[perturbation theory (r2SCAN)] ZrCuSiAs-type AsLaOZn: ε_inf specified in the AMSET settings = 8.8
[perturbation theory (r2SCAN)] Ca9O2Sn3 (P-3m1): ε_inf specified in the AMSET settings = 16.3
[perturbation theory (r2SCAN)] indium(III) selenide (R3m), temperature: 600, bands: hse06, carriers: holes, doping: 19: ε_inf specified in the AMSET settings = 7.3
[perturbation theory (r2SCAN)] BeCdSe2 (I-42d), temperature: 300, bands: hse06, carriers: holes, doping: 19: ε_inf specified in the AMSET settings = 6.1
[perturbation theory (r2SCAN)] hexagonal sodium phosphide: ε_inf specified in the AMSET settings = 6.4
[perturbation theory (r2SCAN)] Pb8S11 (C2), temperature: 300, bands: hse06, carriers: holes, doping: 19: ε_inf specified in the AMSET settings = 11.6
[perturbation theory (r2SCAN)] stannite CdCu2SiTe4, temperature: 600, bands: hse06, carriers: holes, doping: 19: ε_inf specified in the AMSET settings = 10.8
[perturbation theory (r2SCAN)] ordered In0.25Ga0.75N (Cm): ε_inf specified in the AMSET settings = 6.0
[perturbation theory (r2SCAN)] orthorhombic magnesium silicon nitride (Pna21), temperature: 900, bands: hse06, carriers: holes, doping: 19: ε_inf specified in the AMSET settings = 4.1
[perturbation theory (r2SCAN)] BiNaSeTe (R3m), temperature: 300, bands: hse06, carriers: holes, doping: 19: ε_inf specified in the AMSET settings = 10.7
[perturbation theory (r2SCAN)] Ca4SbBr5 (C2/m): ε_inf specified in the AMSET settings = 3.9
[perturbation theory (r2SCAN)] Ag3TaTe4 (P-43m), temperature: 300, bands: hse06, carriers: holes, doping: 19: ε_inf specified in the AMSET settings = 6.7
[perturbation theory (r2SCAN)] ordered GaSb0.5P0.5 (I-42d), temperature: 900, bands: hse06, carriers: electrons, doping: 19: ε_inf specified in the AMSET settings = 12.3
[perturbation theory (r2SCAN+U)] Ca2O8W3 (Cm): ε_inf specified in the AMSET settings = 5.6